We ran r2SCAN+U on ZnCo15C16O48 (R-3) and found that its elastic shear modulus is 61 GPa and its E is 159 GPa.
When InNi4Sc (F-43m) is calculated with r2SCAN meta-GGA, the average volume per atom is 13.3 Å³/atom.
When GaAg3La4 (P4/mmm) is calculated with r2SCAN meta-GGA, the worst-axis resistivity scaling figure of merit ρ_0 × λ is 33.4 ×10⁻¹⁶ Ω m² and the spin polarisation of the current is -12 %.
When YNaAs2O7 (C2) (+1% [100] uniaxial strain) is calculated with r2SCAN meta-GGA (remark: without LO-TO splitting), the top zone-centre optical mode is 914 cm^-1.
When CrTlLiO4 (P6_3) is calculated with r2SCAN meta-GGA, the electron effective mass is 3.90 m_e.
We ran MS-B86bl on TlGdS2 (R-3m) and found that its average volume per atom is 27.3 Å³/atom.
When GaBiTe (Cm) is calculated with r2SCAN+rVV10 shifted to the HSE06 gap, the long-wavelength index of refraction is 4.23, the high-frequency dielectric constant ε_∞ is 17.9, the 589 nm refractive index is 4.41, the optical anisotropy Δn in the long-wavelength limit is 0.529, the birefringence at 589 nm is 1.358 and the direct optical absorption onset E_onset at 1 μm⁻¹ is 0.90 eV.
We ran r2SCAN meta-GGA on Cu2Pd4La (I4/mmm) and found that its volume-normalized absorption cross section of a small nanosphere in water (400–700 nm) is 16 μm²/μm³ and its volume-normalized absorption cross section of a small nanosphere in water (700–1350 nm) is 5.5 μm²/μm³.
When Al4Sr11BaO16F4 (P422) is calculated with r2SCAN meta-GGA, the minimum Al–O interatomic distance is 1.77 angstrom, the minimum Sr–O interatomic distance is 2.46 angstrom, the minimum Sr–F interatomic distance is 2.52 angstrom and the minimum Ba–F interatomic distance is 2.86 angstrom.
We ran r2SCAN + spin-orbit coupling on GaZnCuCo (P4mm) and found that its Co orbital moment for magnetization along the a axis is 0.060 μ_B and its Co orbital moment for magnetization along the b axis is 0.052 μ_B.
When U2AcRb3Te6 (C2/m) is calculated with r2SCAN+rVV10, the average volume per atom is 40.5 Å³/atom.
When Ca6MnO8 (Fm-3m) (at 300 K) is calculated with r2SCAN+U, the κ_L is 9.7 W m⁻¹ K⁻¹, the isotope-pure lattice thermal conductivity (LTC) is 9.8 W m⁻¹ K⁻¹, the κ_ph with boundary scattering for 100 nm grains is 6.1 W m⁻¹ K⁻¹, the thermal diffusivity α (lattice only) is 4.0 mm²/s, the heat capacity at constant volume (C_v) is 2.44 MJ/(m³ K) and the specific-heat-weighted anharmonic phonon linewidth in percent of frequency is 1.5.